Simulation summary

Within DFT (LDA), MgY2Te4 (#166) (remark: doubtful: it includes the strain energy of another functional's geometry) is found to have a formation energy of -1.20 eV/atom. Within DFT-r2SCAN, HfTi2Ru3 (#123) is found to have a formation energy of -0.82 eV/atom. Within DFT-r2SCAN, TiNbRu4Rh2Al4 (#12) is found to have a formation energy of -0.87 eV/atom. Within DFT-r2SCAN, Ta2CuGa3 (P63/mmc) is found to have a formation energy of -0.28 eV/atom. Within DFT-HSE06, Li2UBr6 (#12) (remark: doubtful: it includes the strain energy of another functional's geometry) is found to have a formation energy of -1.77 eV/atom. BaCuO2 (P63/mmc) was studied in r²SCAN+U, where its formation energy equals -1.70 eV/atom. Mn3In2Si (#65) was studied in DFT-r2SCAN, where its formation energy equals 0.00 eV/atom. Within DFT-HSE06, Ru2B3 (#194) is found to have a formation energy of -0.45 eV/atom. Ca3FeN3 (P63/m) was studied in DFT-r2SCAN, where its formation energy equals -0.93 eV/atom. AgZnSbO4 (#82) was studied in TPSS (remark: doubtful: it includes the strain energy of another functional's geometry), where its formation energy equals -0.95 eV/atom. ordered VSe1.5S0.5 (#6) was studied in r²SCAN+rVV10, where its formation energy equals -0.90 eV/atom. SrCu3O4 (#223) was studied in DFT-r2SCAN, where its formation energy equals -1.29 eV/atom.